Simulation summary

PtRh4V (No. 65) / DFT (r2SCAN) / C44: 188 GPa / C55: 195 GPa / C66: 189 GPa
Ba2O6TeTi (No. 146) / DFT (r2SCAN) / C11: 137 GPa / C12: 58.1 GPa / C13: 37.8 GPa / C33: 86.2 GPa / C44: 17.9 GPa / C14: 18.3 GPa
SnO(SO4) (C2/c) / DFT (r2SCAN) / C11: 96.5 GPa / C12: 52.7 GPa / C13: 46.0 GPa / C22: 88.9 GPa / C23: 34.6 GPa / C33: 177 GPa
Fe2MnSi (Fm-3m) / DFT (r2SCAN) / C11: 339 GPa / C12: 164 GPa / C44: 188 GPa
Si3V3W2 (No. 72) / DFT (r2SCAN) / C11: 444 GPa / C12: 160 GPa / C13: 136 GPa / C22: 472 GPa / C23: 136 GPa / C33: 418 GPa
Al3Au4La2Si (No. 115) / DFT (r2SCAN) / C11: 165 GPa / C12: 55.2 GPa / C13: 87.7 GPa / C33: 150 GPa / C44: 52.7 GPa / C66: 36.3 GPa
MAX-phase CGeHf2 / DFT (r2SCAN) / C11: 287 GPa / C12: 81.6 GPa / C13: 115 GPa / C33: 293 GPa / C44: 116 GPa
As2Mg2Zn (No. 156) / DFT (r2SCAN) / C11: 123 GPa / C12: 47.0 GPa / C13: 32.3 GPa / C33: 105 GPa / C44: 23.5 GPa / C14: -9.6 GPa
Se2Ta2Te (No. 11) / DFT (r2SCAN) / C44: 55.6 GPa / C55: 46.5 GPa / C66: 46.3 GPa / C15: 11.2 GPa / C25: 9.1 GPa / C35: 10.8 GPa
AgAs2 (No. 14) / DFT (r2SCAN) / C11: 80.8 GPa / C12: 46.8 GPa / C13: 45.5 GPa / C22: 88.9 GPa / C23: 40.8 GPa / C33: 79.6 GPa
MoNb12O33 (No. 1) / DFT (r2SCAN) / C45: 0.2 GPa / C46: -0.1 GPa / C56: 2.3 GPa
CaN2SrZn (No. 107) / DFT (r2SCAN) / C11: 139 GPa / C12: 32.3 GPa / C13: 43.8 GPa / C33: 206 GPa / C44: 25.1 GPa / C66: 53.3 GPa
Bi4Ta2O11 (P-1) / DFT (r2SCAN) / C44: 30.9 GPa / C55: 36.1 GPa / C66: 68.1 GPa / C14: -4.7 GPa / C15: -13.2 GPa / C16: 0.3 GPa
titanite-type CaO5Si2 (No. 15) / DFT (r2SCAN) / C11: 276 GPa / C12: 92.3 GPa / C13: 95.8 GPa / C22: 420 GPa / C23: 120 GPa / C33: 381 GPa
Ga2S3 (No. 8) / r2SCAN+rVV10 / C46: -0.8 GPa
MgO10P2Ti2 (No. 14) / DFT (r2SCAN) / C46: 4.6 GPa
AlO3Sn (No. 162) / DFT (r2SCAN) / C11: 254 GPa / C12: 82.5 GPa / C13: 57.6 GPa / C33: 172 GPa / C44: 25.3 GPa / C15: -12.6 GPa
Be3Cd4O12SeSi3 (No. 218) / DFT (r2SCAN) / C11: 171 GPa / C12: 98.7 GPa / C44: 49.9 GPa
BaV2O6 (C2/m) / DFT (r2SCAN) (remark: elastically unstable) / C44: 44.4 GPa / C55: 37.0 GPa / C66: 11.3 GPa / C15: -16.5 GPa / C25: 1.8 GPa / C35: -20.2 GPa
HfSb (No. 63) / DFT (r2SCAN) / C44: 44.6 GPa / C55: 85.6 GPa / C66: 82.2 GPa
Al2Cu3Zn (No. 74) / DFT (r2SCAN) / C44: 118 GPa / C55: 14.5 GPa / C66: 118 GPa
CuInSe4Sn (No. 82) / r2SCAN+rVV10 and r2SCAN / C16: 1.1 GPa
NSc3Zn3 (No. 227) / DFT (r2SCAN) / C11: 235 GPa / C12: 50.5 GPa / C44: 79.5 GPa
LiEu2IrO6 (P21/c) / DFT (r2SCAN) / C44: 79.7 GPa / C55: 63.7 GPa / C66: 53.3 GPa / C15: 5.3 GPa / C25: -1.2 GPa / C35: -3.8 GPa
Co8Fe (No. 139) / DFT (r2SCAN) / C11: 352 GPa / C12: 86.1 GPa / C13: 179 GPa / C33: 256 GPa / C44: 140 GPa / C66: 34.1 GPa
AsScTi (No. 129) / DFT (r2SCAN) / C11: 172 GPa / C12: 97.0 GPa / C13: 67.4 GPa / C33: 229 GPa / C44: 74.0 GPa / C66: 102 GPa
Fr2Np2O7 (No. 12) / DFT (r2SCAN) / C44: 6.0 GPa / C55: 18.7 GPa / C66: 24.1 GPa / C15: 1.1 GPa / C25: -0.9 GPa / C35: 5.9 GPa
1T-S2Ti / r2SCAN+rVV10 / C11: 157 GPa / C12: 32.3 GPa / C13: 9.9 GPa / C33: 42.2 GPa / C44: 13.9 GPa / C14: -3.4 GPa
LaS4Ta (No. 141) / r2SCAN+rVV10 / C11: 98.7 GPa / C12: 20.5 GPa / C13: 36.6 GPa / C33: 130 GPa / C44: 17.3 GPa / C66: 2.4 GPa
Nb7Ru (No. 139) / DFT (r2SCAN) / C11: 272 GPa / C12: 179 GPa / C13: 136 GPa / C33: 300 GPa / C44: 48.3 GPa / C66: 97.3 GPa
MgCrAu6 (P4/mmm) / DFT (r2SCAN) / C11: 157 GPa / C12: 121 GPa / C13: 119 GPa / C33: 156 GPa / C44: 33.0 GPa / C66: 35.9 GPa
NiO6PtY2 (No. 14) / r2SCAN+U / C44: 88.8 GPa / C55: 54.2 GPa / C66: 93.0 GPa / C15: -5.9 GPa / C25: -6.7 GPa / C35: 12.7 GPa